SrNiIrSn$_2$ (P4/nmm, #129) by DFT (r2SCAN) => cell volume 217.9 Å³, number of formula units Z 2
SrNiZnSi (R3m, #160) by SevenNet-l3i5 (machine-learned potential) => volume of the conventional unit cell (hexagonal axes) 241.4 Å³, number of formula units Z 3
Sn$_2$Si$_3$C$_4$Ge (P3m1, #156) by DFT (PBE) => cell volume V 148.0 Å³, number of atoms in the cell 10, volume per atom 14.80 Å³
orthorhombic CaCl$_2$ (Pnnm, #58) by PET-OMat-S+D3(BJ) (machine-learned potential) => unit cell volume 164.0 Å³, number of atoms in the cell 6, volume per atom 27.33 Å³
InVO2S2 (Cmmm) by PET-MAD-S 1.6 (machine-learned potential) => volume of the conventional unit cell (12 atoms) 182.3 Å³
Rb$_2$Pb$_2$O$_3$ (R32, #155) by hybrid DFT (HSE06) => unit cell volume (hexagonal axes) 525.8 Å³, number of formula units Z 3
Sr$_3$GaO (Pm-3m, #221) by MACE-MPA-0 (machine-learned potential) => cell volume 135.3 Å³, number of formula units Z 1
AlNbO$_4$ (Cmmm, #65) by MACE-MPA-0 (machine-learned potential) => unit cell volume 128.4 Å³, number of atoms in the cell 12
LaPtGe$_2$Sn (I4mm, #107) by PET-OMat-S (machine-learned potential) => cell volume 224.7 Å³, number of atoms in the cell 10
MgGeP$_2$O$_8$ (C2/m, #12) by r2SCAN-L => cell volume 250.4 Å³, number of formula units Z 2
MgNiSe$_2$ (P-3m1, #164) by DFT (r2SCAN) => unit cell volume (Z = 1) 74.24 Å³, volume per atom 18.56 Å³
C$_{10}$H$_{10}$F$_6$N$_2$O$_4$ (P2$_1$/c, #14) by r2SCAN+rVV10 => unit cell volume (Z = 2) 642.6 Å³
GdPtSb (F-43m, #216) by DFT (r2SCAN) => unit-cell volume (12 atoms) 291.4 Å³
TiP$_2$S$_6$ (R3, #146) by rVV10 => unit cell volume (hexagonal axes, 27 atoms) 608.1 Å³, volume per atom 22.52 Å³
LuAlO$_3$ (C2/m, #12) by DFT (PBE) => volume of the conventional unit cell (20 atoms) 230.3 Å³, volume per atom 11.52 Å³
K$_2$AgI$_3$ (P-3m1, #164) by MACE-MPA-0 (machine-learned potential) => volume of the conventional unit cell 236.4 Å³, number of formula units Z 1